First-principles data

ZrTaSi2 (Pmmn); PBE; conventional cell volume (8 atoms) 137.9 Å³
Al6Cu2Ir (P2/m); PET-OMAD-S (machine-learned potential); unit-cell volume (Z = 1) 145.9 Å³
HfTe2 (R-3m); r2SCAN+D3(BJ); cell volume V (hexagonal axes) 285.5 Å³; number of formula units Z 3
NaSbSeTe (P3m1); PBE (remark: doubtful: it relaxed to a cell whose proportions differ from the given one's by over 8%); conventional cell volume (Z = 1) 148.9 Å³
Cs2Pb2Cl3Br3 (P-4m2); PBEsol; unit cell volume 379.7 Å³; number of formula units Z 1
MgO2Zn (Pmmn); PET-OMat-S (machine-learned potential); cell volume V (8 atoms) 79.44 Å³
NaAg2PS4 (I-42m); r2SCAN; volume of the conventional unit cell (Z = 2) 359.0 Å³; volume per atom 22.44 Å³
Pd5B (P21/c); revTPSS; volume of the conventional unit cell (Z = 4) 323.8 Å³
Co3CuNi2Ta2 (Cmmm); HSE12s; unit cell volume (Z = 2) 188.6 Å³
NaAgC2N2 (R-3m); PET-OMAD-S (machine-learned potential); cell volume V (hexagonal axes, Z = 3) 310.2 Å³
AlCo2Ge2 (P-3m1); PBEsol; volume of the unit cell 66.03 Å³; number of formula units Z 1
CaAl2SiC3 (Pnma); r2SCAN; volume of the unit cell (28 atoms) 341.9 Å³